Calculated properties

Task: estimate the r²SCAN result for PtPd2Au (11-20) (space group C2/m) (4.2 Å thick film).
Answer: surface energy γ 1.77 J m⁻²